When CaYSbS (R3m) is calculated with Meep, on r2SCAN, the wire-grid extinction ratio at 193 nm is 25.4 dB and the wire-grid transmittance at 193 nm is 28 %.